DFT results

* wurtzite indium mononitride [#186]: HSE06 cell volume 61.80 Å³, number of formula units Z 2
* LiFeBr₄ [#82]: PBEsol unit cell volume (Z = 2) 365.7 Å³, volume per atom 30.48 Å³
* Si₃SbAs₃ [#12]: r²SCAN+D4 unit cell volume 678.7 Å³, number of formula units Z 4
* Rb2Li2TiS4 [P42/mcm]: r²SCAN+rVV10 volume of the conventional unit cell 445.7 Å³, number of formula units Z 2, volume per atom 24.76 Å³
* NaLi₂F₃ [#11]: PBEsol unit cell volume (12 atoms) 115.8 Å³
* C₁₆H₁₃N₃O [#7]: r²SCAN+rVV10 cell volume V 601.9 Å³, number of formula units Z 2
* ZrTaV₆ [#38]: MACE-MPA-0 (machine-learned potential) unit cell volume (Z = 2) 243.9 Å³, volume per atom 15.24 Å³
* Ti₃WSi₄ [#47]: PBEsol cell volume (Z = 1) 113.6 Å³, volume per atom 14.20 Å³
* Gd4Co3Ga16 [P4/mmm]: r2SCAN conventional cell volume 397.9 Å³, number of formula units Z 1, volume per atom 17.30 Å³
* Ca₂CeAgS₄ [#10]: PBEsol volume of the conventional unit cell 175.8 Å³, number of formula units Z 1
* PrAg2Si2 [I4/mmm]: PBE cell volume V (Z = 2) 194.5 Å³
* HgInAlTe4 [I-4]: HSE06 unit-cell volume (14 atoms) 487.6 Å³